First-principles data

1. Rb2Mg5As4 [Cmcm], Ge on As's site, site 8f at 0 0.27 0.1: r²SCAN+rVV10 with HSE06 band edges zero phonon line (electron capture at charge 0) 1.27 eV, relaxation energy (electron capture at charge 0) 0.26 eV, mean phonon energy (electron capture at charge 0) 32 meV, lower bound on the Huang Rhys factor (electron capture at charge 0) 8.1, classical barrier to nonradiative capture (electron capture at charge 0) 0.98 eV, emission peak if radiative (electron capture at charge 0) 1.01 eV
2. HfMoSn2S8 [C2/m], (010) biaxial strain, ε∥ = +1.5%, ε⊥ = 0: PBEsol (remark: without LO-TO splitting) highest zone-center phonon frequency 334 cm-1